| Formula | Space group | Functional | Result |
|---|---|---|---|
| TiMo2Si6 | C222 | DFT-r2SCAN | unscreened free-electron (Drude) plasma energy 2.14 eV; unscreened plasma energy (minimum over polarisation directions) 1.78 eV; energy of the lowest-lying plasmon 21.40 eV; solar absorptance of an opaque sample 51 %; visible light transmission (VLT) through a 10 nm film 18 %; width of the hyperbolic frequency range 0.00 eV |
| La1 Se6 Sr5 | C2/m | r2SCAN+rVV10 | unscreened free-electron (Drude) plasma energy 2.60 eV; energy of the lowest-lying plasmon 1.13 eV; energy width of the transparent range above the plasmon 2.35 eV; solar absorptance of an opaque sample 78 %; visible light transmission (VLT) through a 10 nm film 94 %; width of the hyperbolic frequency range 0.00 eV |
| Cr1 Mn4 Nb1 | F-43m | DFT-r2SCAN | unscreened free-electron (Drude) plasma energy 1.97 eV; energy of the lowest-lying plasmon 16.19 eV; solar absorptance of an opaque sample 39 %; visible light transmission (VLT) through a 10 nm film 17 %; average interband ε₂ between 800 and 2500 nm 55 |
| Al15 Er4 Y1 | R-3m | DFT-r2SCAN | unscreened free-electron (Drude) plasma energy 3.96 eV; unscreened plasma energy (minimum over polarisation directions) 3.85 eV; energy of the lowest-lying plasmon 15.20 eV; plasmonic figure of merit −ε′/ε″ at 633 nm 0.03; solar absorptance of an opaque sample 37 %; visible light transmission (VLT) through a 10 nm film 14 % |
| SrCa5Mg6 | Cmmm | DFT-r2SCAN | unscreened free-electron (Drude) plasma energy 5.03 eV; unscreened plasma energy (minimum over polarisation directions) 4.79 eV; energy of the lowest-lying plasmon 9.61 eV; plasmonic figure of merit −ε′/ε″ at 633 nm 0.60; solar absorptance of an opaque sample 31 %; visible light transmission (VLT) through a 10 nm film 40 % |
| Al1 Cu1 Hf4 N2 | P-6m2 | DFT-r2SCAN | unscreened free-electron (Drude) plasma energy 3.49 eV; unscreened plasma energy (minimum over polarisation directions) 2.00 eV; energy of the lowest-lying plasmon 15.51 eV; solar absorptance of an opaque sample 45 %; visible light transmission (VLT) through a 10 nm film 31 %; width of the hyperbolic frequency range 0.00 eV |
| Au5 In1 Te1 | P4/mmm | DFT-r2SCAN | unscreened free-electron (Drude) plasma energy 5.76 eV; unscreened plasma energy (minimum over polarisation directions) 5.69 eV; plasmonic figure of merit −ε′/ε″ at 633 nm 1.0; solar absorptance of an opaque sample 28 %; visible light transmission (VLT) through a 10 nm film 29 %; width of the hyperbolic frequency range 0.00 eV |
| Cu1 In1 Pd4 | C2/m | DFT-r2SCAN | unscreened free-electron (Drude) plasma energy 6.07 eV; unscreened plasma energy (minimum over polarisation directions) 5.82 eV; plasmonic figure of merit −ε′/ε″ at 633 nm 0.45; solar absorptance of an opaque sample 34 %; visible light transmission (VLT) through a 10 nm film 30 %; width of the hyperbolic frequency range 0.00 eV |
| La2Ni2Zn15 | R-3m | DFT-r2SCAN | unscreened free-electron (Drude) plasma energy 3.50 eV; unscreened plasma energy (minimum over polarisation directions) 3.19 eV; energy of the lowest-lying plasmon 12.63 eV; plasmonic figure of merit −ε′/ε″ at 633 nm 0.28; solar absorptance of an opaque sample 33 %; visible light transmission (VLT) through a 10 nm film 20 % |
| Zr2Pd2Sn | P4/mbm | DFT-r2SCAN | unscreened free-electron (Drude) plasma energy 3.74 eV; unscreened plasma energy (minimum over polarisation directions) 2.81 eV; energy of the lowest-lying plasmon 14.34 eV; solar absorptance of an opaque sample 42 %; visible light transmission (VLT) through a 10 nm film 18 %; width of the hyperbolic frequency range 0.00 eV |
| Ca2 Li1 Rh3 | R-3m | DFT-r2SCAN | unscreened free-electron (Drude) plasma energy 4.48 eV; unscreened plasma energy (minimum over polarisation directions) 1.72 eV; energy of the lowest-lying plasmon 9.01 eV; plasmonic figure of merit −ε′/ε″ at 633 nm 0.01; solar absorptance of an opaque sample 39 % |
| Ba2 Bi4 Pd1 Pt3 | P-4m2 | r2SCAN+rVV10 | unscreened free-electron (Drude) plasma energy 3.77 eV; unscreened plasma energy (minimum over polarisation directions) 2.09 eV; energy of the lowest-lying plasmon 11.00 eV; plasmonic figure of merit −ε′/ε″ at 633 nm 0.17; solar absorptance of an opaque sample 45 %; visible light transmission (VLT) through a 10 nm film 40 % |